Calculated properties

Compound	Space group	Case	Functional	Remark	Result
RhAl7	Fm-3m	-	DFT (r2SCAN)	-	Rh 4d orbital occupancy per atom 8.5; centre of gravity of the occupied Rh 4d states with respect to the Fermi energy -2.96 eV; Al 3p orbital occupancy per atom 2.1; centre of gravity of the occupied Al 3p states with respect to the Fermi energy -4.56 eV
TaV3CN	Imm2	-	DFT-PBEsol	-	heat of formation -0.69 eV atom⁻¹
Te₄Sb₃AsCl₄	#8	(001) plane strained biaxially by -2%	rVV10	-	volume 30.9 Å^3/atom
La2Zn2SbAsO2	P4mm	(001) surface, ending in half a plane of Sb over La, from the bulk band edges	hybrid DFT (HSE06)	-	surface ionization potential (IP) 5.20 eV
Magnéli phase tetratitanium heptoxide	-	-	optB86b-vdW	-	Ti spin moment 0.25 Bohr magnetons
AlPd₆Ti	#123	-	DFT (r2SCAN)	-	worst-axis resistivity scaling figure of merit ρ0 × λ 23.9 ×10⁻¹⁶ Ω m²
YNiIr2Si2	Imma	-	DFT (r2SCAN)	-	ε2^inter(0.5 eV) 32; ε2^inter(0.75 eV) 37; ε2^inter(1 eV) 32; ε2^inter(1.25 eV) 22; ε2^inter(1.5 eV) 20; ε2^inter(2 eV) 17
Cd3In2F8	C2/m	-	r2SCAN+rVV10	-	dNN(Cd–F) 2.22 Å; dNN(In–F) 2.37 Å
AlGaZnTe₄(110)	#82	terminated by a half-occupied layer of GaTe₂ over Te, from the bulk band edges	r2SCAN+rVV10	-	surface ionization potential (IP) 5.83 eV
CoCrP2	Pmc21	(010) surface, 11.5 Å film	DFT (r2SCAN)	-	surface energy per unit area 2.32 J/m^2
Bi₂InLa	#191	at the lattice parameters of LaGaBi₂	DFT-PBEsol	doubtful	electronic DOS in a window of about ±0.4 eV centered on the Fermi energy 0.266 states/eV per atom
Al₂Ag₂Co	#107	-	DFT-PBEsol	-	total magnetic moment per atom 0.07 μ_B/atom
Co₅V₄Sb₅	#82	-	DFT (r2SCAN)	-	compression modulus 152 GPa
Cd₅OS₄	#119	vacancy on the Cd sublattice, Wyckoff 4e, x = 0, y = 0, z = 0.22	r2SCAN with HSE06 band edges	further charges may be stable	trap level Et − Ev (4+/3+) 0.68 eV; trap depth Ec − Et (4+/3+) 1.06 eV; trap level Et − Ev (3+/2+) 0.86 eV; trap depth Ec − Et (3+/2+) 0.88 eV
C₂₁H₃₀CuF₆Sb	#146	-	r2SCAN+rVV10	-	principal EFG component Vzz at the Cu site 4.53 ×10²¹ V/m²; EFG asymmetry (Cu) 0.00; absolute value of eQV_zz/h at the copper nucleus 24.1 MHz; highest NQR transition frequency for Cu 12.1 MHz; principal EFG component Vzz at the Sb site -0.44 ×10²¹ V/m²; EFG asymmetry (Sb) 0.00
Pd6P	P21/c	-	DFT (r2SCAN)	-	principal EFG component Vzz at the P site -2.08 ×10²¹ V/m²; EFG asymmetry (P) 0.81